Computed values

Si2CSn (Fmm2) by rev-vdW-DF2 → formation enthalpy 0.44 eV per atom
iron(II) titanate (Cmcm) by r2SCAN+U → formation enthalpy -2.48 eV per atom [experiment: FeTiO3 (R-3): formation enthalpy -295.55 kcal/mol (298 K)]
Pd2Pb2As (Cmc21) by r2SCAN+rVV10 → formation enthalpy -0.29 eV per atom
SrLaTiO4 (I4mm) by r2SCAN → formation enthalpy -3.37 eV per atom
NaCuMnS2 (P3m1) by PBE → formation enthalpy -0.69 eV per atom
AgCr2Se3Br (R-3m) by PBE → formation enthalpy -0.44 eV per atom
KRu2As2 (I4/mmm) by r2SCAN → formation enthalpy -0.48 eV per atom
Sc2Hf5O13 (P1) by r2SCAN → formation enthalpy -3.79 eV per atom
InPbPSe (P3m1) by rev-vdW-DF2 → formation enthalpy -0.27 eV per atom
K3Ir4Sn4 (I-43m) by r2SCAN+rVV10 → formation enthalpy -0.18 eV per atom
Zr2CuH2 (I4/mmm) by r2SCAN+D3 → formation enthalpy -0.41 eV per atom
K2NaAlO3 (C2/m) by r2SCAN → formation enthalpy -2.19 eV per atom
L10-ordered MnGa by PBE → formation enthalpy -0.10 eV per atom
Rb3Bi (P63/mmc) by HSE06 → formation enthalpy -0.39 eV per atom
rubidium auride (Pm-3n) by PBE → formation enthalpy -0.15 eV per atom
Li2Be(NH2)4 (C2) by HSE06 → formation enthalpy -0.55 eV per atom